[r²SCAN] Sc2Te (Immm, No. 71): product of resistivity and electron mean free path along the least favourable axis = 52.2 ×10⁻¹⁶ Ω m²
[r²SCAN] Sr2La4Sn3O2 (I4/mmm): product of resistivity and electron mean free path along the least favourable axis = 297 ×10⁻¹⁶ Ω m²
[r²SCAN] Y2ScGa2 (C2/m, No. 12): product of resistivity and electron mean free path along the least favourable axis = 55.2 ×10⁻¹⁶ Ω m², spin polarization of the current = 31 %
[r²SCAN] Nb14MoPd (P4/mmm): product of resistivity and electron mean free path along the least favourable axis = 7.82 ×10⁻¹⁶ Ω m²
[r²SCAN] BaNi2Sn2 (P4/nmm, No. 129): product of resistivity and electron mean free path along the least favourable axis = 34.0 ×10⁻¹⁶ Ω m²
[r2SCAN+U] Cu2MnCr3O8 (R-3m, No. 166): product of resistivity and electron mean free path along the least favourable axis = 279 ×10⁻¹⁶ Ω m², spin polarization of the current = 100 %
[r²SCAN] LaNiSb (P-6m2, No. 187): product of resistivity and electron mean free path along the least favourable axis = 34.7 ×10⁻¹⁶ Ω m²
[r²SCAN] BaAgInGe2 (I-4m2): product of resistivity and electron mean free path along the least favourable axis = 40.7 ×10⁻¹⁶ Ω m²
[r²SCAN] KRh2As2 (I4/mmm, No. 139): product of resistivity and electron mean free path along the least favourable axis = 149 ×10⁻¹⁶ Ω m²
[r²SCAN] LaCu4Ga6 (P-6m2): product of resistivity and electron mean free path along the least favourable axis = 16.7 ×10⁻¹⁶ Ω m²
[r²SCAN] La2Ni9In (Cmmm): product of resistivity and electron mean free path along the least favourable axis = 20.0 ×10⁻¹⁶ Ω m², spin polarization of the current = 17 %
[r²SCAN] V3Mo3B4 (Amm2, No. 38): product of resistivity and electron mean free path along the least favourable axis = 14.3 ×10⁻¹⁶ Ω m²
[r²SCAN] ordered Ni5Ga1.5Al1.5 (Pm, No. 6): product of resistivity and electron mean free path along the least favourable axis = 17.0 ×10⁻¹⁶ Ω m²
[r²SCAN] YCuAl2 (Cmcm, No. 63): product of resistivity and electron mean free path along the least favourable axis = 17.3 ×10⁻¹⁶ Ω m²
[r²SCAN] Cu3Ag (Cmcm, No. 63): product of resistivity and electron mean free path along the least favourable axis = 8.66 ×10⁻¹⁶ Ω m²
[r²SCAN] SrAg2InAl (Imm2): product of resistivity and electron mean free path along the least favourable axis = 17.8 ×10⁻¹⁶ Ω m²
[r²SCAN] Pd2PtZn3 (P4/mmm): product of resistivity and electron mean free path along the least favourable axis = 14.3 ×10⁻¹⁶ Ω m²
[r²SCAN] Sr2CaAg9 (R-3m, No. 166): product of resistivity and electron mean free path along the least favourable axis = 21.8 ×10⁻¹⁶ Ω m²
[r²SCAN] La10Si17 (Imm2, No. 44): product of resistivity and electron mean free path along the least favourable axis = 80.9 ×10⁻¹⁶ Ω m²
[r²SCAN] YIrSbO (P4/nmm, No. 129): product of resistivity and electron mean free path along the least favourable axis = 218 ×10⁻¹⁶ Ω m²
[r²SCAN] HfTiBiAs (P-6m2, No. 187): product of resistivity and electron mean free path along the least favourable axis = 52.9 ×10⁻¹⁶ Ω m²
[r²SCAN] Rh2GeAs (Pmn21): product of resistivity and electron mean free path along the least favourable axis = 61.4 ×10⁻¹⁶ Ω m²
[r²SCAN] Ta2NbPt3 (Pmma, No. 51): product of resistivity and electron mean free path along the least favourable axis = 23.7 ×10⁻¹⁶ Ω m²
[r²SCAN] Pd2BiAs (R-3m, No. 166): product of resistivity and electron mean free path along the least favourable axis = 13.8 ×10⁻¹⁶ Ω m²
[r²SCAN] La2Pd2AsP (P-6m2, No. 187): product of resistivity and electron mean free path along the least favourable axis = 264 ×10⁻¹⁶ Ω m²
[r²SCAN] ordered IrSn0.75Si0.25 (Pm, No. 6): product of resistivity and electron mean free path along the least favourable axis = 24.6 ×10⁻¹⁶ Ω m²
[r²SCAN] CoZnGe (P4/nmm, No. 129): product of resistivity and electron mean free path along the least favourable axis = 12.0 ×10⁻¹⁶ Ω m²
[r²SCAN] GaAlBi (P-1, No. 2): product of resistivity and electron mean free path along the least favourable axis = 19.7 ×10⁻¹⁶ Ω m²
[r²SCAN] Ba2MnIr3O12 (R-3m, No. 166): product of resistivity and electron mean free path along the least favourable axis = 103 ×10⁻¹⁶ Ω m², spin polarization of the current = -69 %
[r²SCAN] Sc3Pd (Pnma, No. 62): product of resistivity and electron mean free path along the least favourable axis = 27.2 ×10⁻¹⁶ Ω m²
[r²SCAN] Ti2NiPt2CuAl2 (P-4m2, No. 115): product of resistivity and electron mean free path along the least favourable axis = 35.6 ×10⁻¹⁶ Ω m²
[r²SCAN] Sc4O (Cmce, No. 64): product of resistivity and electron mean free path along the least favourable axis = 37.0 ×10⁻¹⁶ Ω m², spin polarization of the current = -27 %